{"compound": "Ce4Pu3O12", "space_group": "#2", "method": "r²SCAN+U", "unit-cell volume [Å³]": 294.7, "number of formula units Z": 1}
{"compound": "ScCu2AlO4", "space_group": "P-3m1", "method": "PET-OMat-S (machine-learned potential)", "unit-cell volume (Z = 1) [Å³]": 93.18}
{"compound": "Cu2FeGeSe4", "space_group": "Pmn21", "method": "r2SCAN", "remark": "not the ground state", "unit-cell volume (Z = 2) [Å³]": 347.4, "volume per atom [Å³]": 21.71}
{"compound": "Cu3AlTe2I2", "space_group": "#115", "method": "r2SCAN", "unit-cell volume (Z = 1) [Å³]": 219.3}
{"compound": "Li2AlVO4", "space_group": "#2", "method": "r²SCAN+U", "unit-cell volume [Å³]": 205.0, "number of formula units Z": 3, "volume per atom [Å³]": 8.540}
{"compound": "magnesium hydroxyfluoride", "space_group": "#62", "method": "PBE", "unit-cell volume [Å³]": 151.2, "number of formula units Z": 4}
{"compound": "silica", "space_group": "#122", "method": "LDA", "unit-cell volume [Å³]": 176.9, "number of formula units Z": 4}
{"compound": "LiCdInBr4", "space_group": "P21/m", "method": "r²SCAN+rVV10", "unit-cell volume (14 atoms) [Å³]": 404.2}
{"compound": "Mg7IrCo4", "space_group": "Cm", "method": "PBE", "unit-cell volume (24 atoms) [Å³]": 451.9}
{"compound": "KNaTa2O6", "space_group": "#146", "method": "r2SCAN", "unit-cell volume (hexagonal axes, 30 atoms) [Å³]": 375.0}
{"compound": "Ba2Ag2AsP", "space_group": "P-6m2", "method": "r²SCAN+rVV10", "unit-cell volume (6 atoms) [Å³]": 159.1, "volume per atom [Å³]": 26.51}
{"compound": "GdZnSi", "space_group": "#194", "method": "PBE", "unit-cell volume (Z = 2) [Å³]": 121.0, "volume per atom [Å³]": 20.16}
{"compound": "Sn4C2AsSe", "space_group": "#187", "method": "GAM", "unit-cell volume [Å³]": 161.5, "number of formula units Z": 1}
{"compound": "In6Al2P7As", "space_group": "#156", "method": "r2SCAN", "unit-cell volume [Å³]": 394.4, "number of atoms in the cell": 16}
{"compound": "HfTaNbC3", "space_group": "#107", "method": "SevenNet-l3i5 (machine-learned potential)", "unit-cell volume (Z = 2) [Å³]": 141.1}
{"compound": "C14H24Pb2", "space_group": "#12", "method": "r²SCAN+D3(BJ)", "unit-cell volume (80 atoms) [Å³]": 866.1}
{"compound": "CoPd", "space_group": "#187", "method": "MACE-MPA-0 (machine-learned potential)", "unit-cell volume [Å³]": 26.89, "number of atoms in the cell": 2}
{"compound": "LaYCrO6", "space_group": "#1", "method": "r2SCAN", "unit-cell volume [Å³]": 987.1, "number of formula units Z": 8, "volume per atom [Å³]": 13.71}
{"compound": "TiP-type HfAs", "method": "rVV10", "unit-cell volume (8 atoms) [Å³]": 164.4}
{"compound": "CaRh3Be2", "space_group": "P6/mmm", "method": "r2SCAN", "unit-cell volume [Å³]": 84.90, "number of formula units Z": 1}
{"compound": "Ca3NiReSe7", "space_group": "#107", "method": "PBEsol", "unit-cell volume (Z = 2) [Å³]": 545.9, "volume per atom [Å³]": 22.75}
{"compound": "Sn2ZrTiO6", "space_group": "I4mm", "method": "PBEsol", "unit-cell volume (20 atoms) [Å³]": 268.4, "volume per atom [Å³]": 13.42}
{"compound": "Sc2PBr2Cl", "space_group": "Pmmm", "method": "PBE", "unit-cell volume [Å³]": 148.7, "number of atoms in the cell": 6}
{"compound": "K2NiO2", "space_group": "I4/mmm", "method": "SevenNet-l3i5 (machine-learned potential)", "unit-cell volume [Å³]": 207.0, "number of atoms in the cell": 10}